DFT results

According to r2SCAN, CsH₄F₅ (Fdd2, #43) has a theoretical density of 2.82 g/cm³, a formation energy with respect to competing phases of 13 meV per atom and an E_coh of 3.43 eV per atom.
According to PBEsol, silver (Ag) has a theoretical density of 10.77 g/cm³, a mean NN distance of 2.865 Å, a lattice constant a of 4.052 Å and an average Ag-site bond length (12 nearest neighbors) of 2.865 Å. In the lab, it shows a density of 10490 kg/m³ (>99% pure) and a = 4.1 Å (fcc, 298 K).
At the r²SCAN+rVV10 level, Tl₃Cl₅ (P4̄2m, #111) shows a theoretical density of 4.44 g/cm³, a formation energy with respect to competing phases of 145 meV per atom and an E_coh of 2.67 eV per atom.
According to r2SCAN, ThIr2Si2 (P4/nmm) has a theoretical density of 12.89 g/cm³, a formation energy with respect to competing phases of -98 meV per atom, an E_coh of 7.07 eV per atom and a Fermi-level density of states of 0.53 per eV per atom.
According to r2SCAN, vanadium oxyhydroxide (VO(OH)) (Pmn2₁, #31) has a theoretical density of 4.27 g/cm³, a formation energy with respect to competing phases of 12 meV per atom and an E_coh of 5.23 eV per atom. In the lab, VO(OH) (montroseite, Pnma) shows a density of 4 g/cm³.
At the r2SCAN level, PbInNbS₂ (Amm2, #38) shows a theoretical density of 6.92 g/cm³, an E_coh of 4.33 eV per atom and a Fermi-level density of states of 0.236 per eV per atom.
At the rev-vdW-DF2 level, AgAlP₂S₆ (C2, #5) shows a theoretical density of 3.18 g/cm³ and a formation energy with respect to competing phases of -15 meV per atom.
At the r2SCAN level, NaTa₂BS₂ (R3m, #160) shows a theoretical density of 8.05 g/cm³, a formation energy with respect to competing phases of 59 meV per atom, an E_coh of 6.00 eV per atom and a Fermi-level density of states of 0.04 per eV per atom.